formula; symmetry; system; experiment; theory; remark; result
CoAs2; P21/c; -; density 7.479 g/cm³ (deformed marcasite, 299 K); r2SCAN; -; "hull distance 0.0 meV/atom; cohesive energy per atom 3.77 eV/atom; D_calc 7.54 g/cc"
Au3CuY2; P4mm, tetragonal; -; -; r2SCAN; -; "ħω_p (intraband, unscreened) 4.56 eV; unscreened plasma energy (minimum over polarisation directions) 4.37 eV; lowest-energy plasmon 11.07 eV; LSPR quality factor −ε′/ε″ (λ = 633 nm) 0.09; solar absorptance of an opaque sample 48 %; visible transmittance T_vis at a film thickness of 10 nm 29 %"
Sn4NiPd; R-3m, rhombohedral; -; -; BEEF-vdW; -; heat of formation -0.23 eV/atom
PtPd6Ba2Sb; C2/m, monoclinic; -; -; r2SCAN; -; bulk elastic modulus 78 GPa
Au2Ag2Ge; C2/m, monoclinic; -; -; r2SCAN; -; "V_zz at the Ge nucleus -3.67 ×10²¹ V/m²; asymmetry parameter of the electric field gradient at Ge 0.17; Ge quadrupolar coupling constant C_Q (absolute value) 17.4 MHz; maximum germanium nuclear quadrupole resonance (NQR) frequency 2.90 MHz"
TbOs2; P63/mmc; -; -; r2SCAN; 4f levels left out; calculated E_gap 0.00 eV
KCu4P3O12; P-1, triclinic; -; -; r²SCAN+U; -; "3p-projected electron count per K site in the occupied bands 6.0; occupied K 3p band centre relative to the VBM -11.20 eV; 3d-projected electron count per Cu site in the occupied bands 9.2; occupied Cu 3d band centre relative to the VBM -3.31 eV; 3p-projected electron count per P site in the occupied bands 1.0; occupied P 3p band centre relative to the VBM -5.31 eV"
Y7LaO12; I212121, orthorhombic; -; -; r2SCAN; -; "Kurtz–Perry effective second-harmonic generation coefficient d_KP 0.29 pm/V; maximum SHG coefficient d for parallel pump and harmonic polarizations 0.40 pm/V; Miller's delta 0.013 pm/V"
gold(111) on top of Sn-terminated calcium stannate (010); -; -; -; r²SCAN+rVV10 with HSE06 band edges; -; n-type Schottky barrier height 1.93 eV
Sc4C3; I-43d, cubic; scandium diffusion via vacancies, ion charge: 3, path: the easiest; -; r²SCAN on a learned potential's paths; -; activation barrier for hopping 0.87 eV
ScGaSb2S6; Pm; -; -; PBEsol; -; "hole effective mass (harmonic mean over directions) 0.519 m_0; Voigt–Reuss–Hill shear modulus 16.31 GPa; isotropic Young's modulus in the Voigt–Reuss–Hill (VRH) scheme 41.43 GPa; Poisson's ratio (Voigt–Reuss–Hill average) 0.270; isotropic aggregate V_P 3.668 km s⁻¹"
W2AgYO8; P-1, triclinic; -; -; r2SCAN; -; "hull distance 51 meV/atom; cohesive energy per atom 6.23 eV/atom; D_calc 7.45 g/cc; formation energy per atom including spin-orbit coupling -2.412 eV/atom"